## Ba₃PrInS₆ (space group R3̄c)
r2SCAN+rVV10 results
remark: 4f levels left out
hull distance: 0.0 meV/atom
volumetric mass density: 4.77 g/cc

## 4H-SiC channel with an amorphous Dy₀.₇Ge₀.₃O₁.₆₅ dielectric
r2SCAN with hybrid band edges results
remark: a learned potential made the glass; this method failed a lab check: barrier for electrons; 4f levels left out
conduction band offset Ec(Dy₀.₇Ge₀.₃O₁.₆₅) − Ec(4H-SiC): 0.245 eV

## tetragonal CuBSe₂(101)/cubic aluminum phosphide (110) junction
r2SCAN+rVV10 with HSE06 band edges results
valence band offset Ev(CuBSe₂) − Ev(AlP): 0.94 eV
conduction band offset Ec(CuBSe₂) − Ec(AlP): 1.02 eV

## Cr2Ni6Pt (space group C2/m)
r²SCAN results
d ln μ/d ln V of the magnetic moment μ: 2.24
hydrostatic bulk modulus: 197 GPa

## CoCr₂SnO₆ (space group R3)
PBEsol+DMFT results
largest long-lived d-shell local moment in the paramagnetic state: 2.928 μB
maximum instantaneous local moment of a d shell: 3.060 μB

## Ba₂PbNpO₆ (space group C2/m)
r²SCAN results
hull distance: 24 meV/atom
E_coh per atom: 5.66 eV atom⁻¹
volumetric mass density: 7.77 g/cc
ΔHf (incl. SOC): -2.825 eV atom⁻¹

## Ba₂CaTe₃ (space group P3̄m1)
SevenNet-0+D3(BJ) (machine-learned potential) results
remark: without LO-TO splitting
top zone-centre optical mode: 161 cm-1

## hexagonal gallium nitride (112̄0)/columbite calcium metaniobate (100) junction
r2SCAN+rVV10 with HSE06 band edges results
valence band offset Ev(GaN) − Ev(CaNb₂O₆): 1.24 eV
conduction band offset Ec(GaN) − Ec(CaNb₂O₆): -0.845 eV

## CS₂ (space group R3̄c), at 1 GPa
HSE06+D3 results
theoretical direct gap Eg,dir: 3.895 eV

## Si₃As₄ (space group I4̄2m)
HSE results
theoretical Eg (direct): 1.12 eV
bandgap calculated with spin–orbit coupling (SOC): 0.55 eV

## CdAl₄O₇ (space group C2/c)
r²SCAN results
hull distance: 20 meV/atom
E_coh per atom: 5.89 eV atom⁻¹
volumetric mass density: 3.78 g/cc

## HfZrSnO₆ (space group P3m1)
r2SCAN+rVV10 results
remark: doubtful: it includes the strain energy of another functional's geometry
E_form: -3.16 eV atom⁻¹

## Ba₈In₃ (space group Pm3̄m)
r²SCAN results
reflectance trough wavelength: 410 nm
reflectance at the dip: 30 %

## Pd₂Ga/β-Ga₂O₃(100) metal-semiconductor junction
r²SCAN results
interfacial energy: 1.74 J m⁻²

## Nb₃Fe₈Zn (space group P3m1), double counting: fixed, bands: pbesol, kelvin: 600
PBEsol+DMFT at 600 K with a fixed double counting, paramagnetic results
gap in the paramagnetic DMFT spectral function: 0.0 eV
DMFT mass enhancement: 2.02
γ_DMFT per f.u.: 108.8 mJ/(mol K²)
largest long-lived local moment along one axis in paramagnetic DMFT: 0.92 μB
maximum root-mean-square z component of the instantaneous local moment in DMFT: 2.01 μB

## LiPrO₂ (space group P2₁/c), neodymium substitutional on praseodymium, in the growth that favours it most
r2SCAN with HSE06 band edges results
defect formation energy at the valence band maximum (q = 0): 0.04 eV
defect formation energy at the valence band maximum (q = -2): 10.64 eV